{"compound": "rhombohedral Cd3HgSTe3", "space_group": "R3m", "method": "rev-vdW-DF2", "lowest ω_opt(Γ) (< 0 if imaginary) [cm^-1]": 13.02}